GGA-PBEsol predicts that MgSn₂Sb₂ (magnesium tin antimonide) (space group Cmc2₁, no. 36) has a bulk elastic modulus of 35 GPa.

r²SCAN+rVV10 predicts that C₁₆H₁₃FN₂O₂ (space group P1̄, no. 2) has an E_above_hull of 260 meV atom⁻¹, a crystal binding energy relative to isolated atoms of 5.16 eV per atom and a mass per unit volume of 1.45 g/cc.